Computed values

NaBa₃SbO₆ [R3̄c] was studied in DFT (r2SCAN), where its band gap pressure coefficient equals 71.1 meV/GPa, its computed bandgap volume deformation potential α_V equals -6.43 eV, its computed derivative of the smallest direct gap with respect to ln V equals -6.39 eV and its bulk modulus (K) equals 90.4 GPa.
Within r2SCAN+rVV10, C4H6CdClN3O3S [P-1] is found to have a C45 of -1.8 GPa, a C46 of 3.3 GPa and a C56 of -0.3 GPa.
Within DFT (r2SCAN), the tantalum ruthenium germanide Ta₅Ru₆Ge [Immm] is found to have an imaginary part of the interband dielectric function at 0.5 eV of 41, an imaginary part of the interband dielectric function at 0.75 eV of 26, an imaginary part of the interband dielectric function at 1 eV of 28, an imaginary part of the interband dielectric function at 1.25 eV of 33, an imaginary part of the interband dielectric function at 1.5 eV of 30 and an imaginary part of the interband dielectric function at 2 eV of 29.
Holes in Sr2MgGe2O7 [P-421m] was studied in r2SCAN+SOC (remark: The holes are so heavy that they may hop rather than move in bands, which the calculation assumes), where its S (600 K, doping 1e+18 cm⁻³) equals 876 μV K⁻¹, its S (600 K, doping 1e+19 cm⁻³) equals 678 μV K⁻¹, its S (600 K, doping 1e+20 cm⁻³) equals 480 μV K⁻¹ and its S (600 K, doping 1e+21 cm⁻³) equals 280 μV K⁻¹.
intermetallic Ti₂RuRh [Fm3̄m] was studied in DFT (PBEsol), where its modulus of rigidity (G) equals 68 GPa and its elastic modulus (E) equals 184 GPa.
Within DFT (r2SCAN), Ta5Ga2Al [I4/mcm] is found to have an Al quadrupolar coupling constant C_Q (absolute value) of 1.94 MHz and a frequency of the uppermost Al NQR line of 0.582 MHz.
SbPS [P1] was studied in r2SCAN+rVV10, where its B_0 equals 20 GPa.
intermetallic MgZrIrAl [F4̄3m] was studied in DFT (r2SCAN), where its density of states effective mass for electrons equals 2.7 m_e, its N_C (300 K) equals 1.1e+20 per cm³, its energy distance from the lowest conduction band to the next equals 0.39 eV, its effective mass (holes) equals 0.81 m_e, its m*_DOS,h equals 3.2 m_e and its 300 K effective density of valence-band states N_V equals 1.4e+20 per cm³.